Calculated properties

Ir5Zn2GaB2 in P4/mbm, 193Ir Mössbauer spectrum
functional: r2SCAN
average Mössbauer isomer shift (IS) referenced to iridium metal: -0.81 mm/s